First-principles data

Formula & Symmetry & System & Method & Remark & Result \\
\hline
stannite Cu$_{2}$MnSnS$_{4}$ & - & - & r2SCAN & - & mean phonon frequency (Cu) 110 cm-1; mean phonon frequency (Mn) 159 cm-1; mean phonon frequency (Sn) 139 cm-1; mean phonon frequency (S) 259 cm-1 \\
orthorhombic BaSnS$_{3}$ & Pnma & p-type conduction & HSE06 + SOC & - & Seebeck coefficient at 600 K (doping 1e+18 per cm³) 681 μV/K; Seebeck coefficient at 600 K (doping 1e+19 per cm³) 482 μV/K; Seebeck coefficient at 600 K (doping 1e+20 per cm³) 285 μV/K; Seebeck coefficient at 600 K (doping 1e+21 per cm³) 97 μV/K \\
tetragonal SrMnCoP$_{2}$ & I-4m2 & - & r2SCAN + SOC & - & spin magnetisation 0.25 T \\
Y2Zn16Ga & R3m & - & r2SCAN & - & states at the Fermi level per eV per atom of its element (Y 4d) 0.51; states at the Fermi level per eV per atom of its element (Zn 3d) 0.005; states at the Fermi level per eV per atom of its element (Ga 4s) 0.026; states at the Fermi level per eV per atom of its element (Ga 4p) 0.17 \\
tetragonal PdSe & P4$_{2}$/m & Se 3d photoelectron line, reference: 2H-NbSe2, in space group 194 & r2SCAN & - & binding energy from the Fermi level 53.90 eV; binding energy shift 0.80 eV; initial state part of the shift 0.65 eV; screening part of the shift 0.15 eV \\
rhombohedral Tl$_{2}$NiMn$_{2}$O$_{6}$ & R-3 & - & r2SCAN+U+rVV10 & - & magnetisation 0.29 T \\
monoclinic CaNbF$_{6}$ (11-1) & C2/m & outermost layer F, subsurface CaNbF$_{4}$, from the bulk band edges & HSE06 & - & surface electron affinity 3.45 eV \\
monoclinic MgPd$_{2}$F$_{8}$ & C2/m & - & r2SCAN and HSE06 & - & strongest infrared line 563 cm-1; strongest infrared line's intensity 783 km/mol; total infrared intensity 3210 km/mol; highest polar longitudinal frequency 667 cm-1 \\
tetragonal ZrTi$_{4}$N$_{5}$ & I4/m & - & PBEsol & - & computed band gap 0.00 eV \\
orthorhombic Ba$_{3}$ZnO$_{4}$ & Pnma & - & r2SCAN+rVV10 & - & density 6.42 g/cm³; energy above competing phases 80 meV/atom; cohesive energy 4.97 eV/atom \\
hexagonal Ti$_{2}$Si & P6$_{3}$/mmc & - & r2SCAN & - & shear modulus 94.3 GPa; Young's modulus 233 GPa; Poisson ratio 0.24; density 4.58 g/cm³; hydrostatic bulk modulus 148 GPa; universal anisotropy index 0.11 \\
monoclinic PdSeO$_{3}$ & C2/m & H interstitial defect (H$_{\mathrm{i}}$), in equilibrium with the phases into which the crystal would decompose & r2SCAN+rVV10 with HSE06 band edges & further charges may be stable & formation energy with Fermi level at valence band top (charge +1) -0.03 eV; formation energy with Fermi level at valence band top (charge -1) 4.04 eV \\
tetragonal SrMnAs & P4/nmm & - & rVV10 & not the ground state & density of states within about 0.2 eV of the Fermi level 0.658 states/eV per atom; spin polarisation near the Fermi level -40.83 %; shear modulus (Hill average) 24.45 GPa; Young's modulus (Hill average) 60.72 GPa; elastic constant C11 95.65 GPa; elastic constant C12 33.85 GPa \\
CaAg2Ga2 & I4/mmm & - & r2SCAN & - & plasma frequency 6.42 eV; rms Fermi velocity 8.28 ×10⁵ m/s; resistivity times mean free path 10.4 ×10⁻¹⁶ Ω m²; lowest plasma frequency 6.08 eV; highest plasma frequency 7.05 eV; resistivity times mean free path along best axis 9.82 ×10⁻¹⁶ Ω m² \\
monoclinic La$_{2}$AgAuO$_{6}$ & Pm & - & r2SCAN & - & hole mass (harmonic mean over directions) 2.371 m_e; highest zone-centre vibration of the computed cell 646.4 cm⁻¹; energy of mixing from LaAuO3 and LaAgO3 in the Ama2 structure -2.788 meV/atom \\
tetragonal PbPa$_{2}$NpO$_{8}$ & I-4m2 & - & r2SCAN & - & magnetisation 0.21 T \\